Computed values

r²SCAN+rVV10 run on La2MgN (R3m) finished: distance to the convex hull = 103 meV/atom, cohesive energy E_c = 4.54 eV/atom, density of states at the Fermi level = 0.37 per eV per atom, γ_bare = 3.52 mJ/(mol K²), crystal density = 5.04 g/cm³
r²SCAN run on Ga3N5Sr3 (P-1) finished: heat capacity at constant volume (50 K) = 46 J/(mol K), heat capacity at constant volume (100 K) = 110 J/(mol K), heat capacity at constant volume (200 K) = 186 J/(mol K), heat capacity at constant volume (298 K) = 222 J/(mol K), heat capacity at constant volume (600 K) = 258 J/(mol K), heat capacity at constant volume (1000 K) = 268 J/(mol K)
r²SCAN+rVV10 run on ThBi2 (P4/nmm) finished: distance to the convex hull = 0.0 meV/atom, cohesive energy E_c = 4.51 eV/atom, density of states at the Fermi level = 0.35 per eV per atom, γ_bare = 2.46 mJ/(mol K²), crystal density = 11.34 g/cm³, formation energy per atom including spin-orbit coupling = -0.688 eV/atom
r²SCAN run on Lu3NTl (Pm-3m) finished: distance to the convex hull = 0.0 meV/atom, cohesive energy E_c = 5.04 eV/atom, density of states at the Fermi level = 0.36 per eV per atom, γ_bare = 4.25 mJ/(mol K²), crystal density = 12.24 g/cm³, formation energy per atom including spin-orbit coupling = -1.087 eV/atom